crystal & symmetry & method & calculated band gap [eV] \\
\hline
ε-NiIn & P6/mmm & DFT-r2SCAN & 0.00 \\
Ga$_{2}$GeTe$_{4}$ & C2/m & AM05 & 0.00 \\